Computed values

formula; symmetry; functional; unit-cell volume [Å³]; number of formula units Z
orthorhombic Cu1 Fe2 Li1 S3 Te1; P222₁; r²SCAN; 330.7; 2